Simulation summary

At the r2SCAN level, O6SiTi2 (space group Pnma) shows a conventional cell volume (Z = 4) of 392.0 Å³ and a volume per atom of 10.89 Å³. According to r2SCAN, MgSSeZn (space group Pmm2) has a conventional cell volume of 90.78 Å³, a number of formula units Z of 1 and a volume per atom of 22.70 Å³. At the r2SCAN level, As2BiCsZn4 (space group P4/mmm) shows a conventional cell volume of 203.1 Å³ and a number of atoms in the cell of 8. According to PET-MAD-S 1.6 (machine-learned potential), Ga2NP (space group P4/mmm) has a conventional cell volume (Z = 1) of 53.04 Å³ and a volume per atom of 13.26 Å³. At the PBEsol level, BrCaF (space group F-43m) shows a conventional cell volume (12 atoms) of 262.0 Å³. At the r2SCAN+rVV10 level, Cu3SbTe4 (space group I-42m) shows a conventional cell volume (Z = 2) of 439.0 Å³ and a volume per atom of 27.44 Å³. According to rev-vdW-DF2, CdO2Pb (space group P4/nmm) has a conventional cell volume of 138.5 Å³ and a number of formula units Z of 2. At the r2SCAN level, Rh2SiTl (space group Pmmn) shows a conventional cell volume (8 atoms) of 135.8 Å³. At the r2SCAN level, Dy2Nb3Si4 (space group Pnma) shows a conventional cell volume (36 atoms) of 648.4 Å³ and a volume per atom of 18.01 Å³. At the r2SCAN+U level, Ni5O8Zn (space group P1) shows a conventional cell volume (14 atoms) of 137.3 Å³. At the r2SCAN+U level, O8W3Zn2 (space group R3m) shows a conventional cell volume (hexagonal axes, Z = 3) of 449.3 Å³. According to r2SCAN, Ho6O12Re (space group P2_1/c) has a conventional cell volume (Z = 4) of 1014 Å³.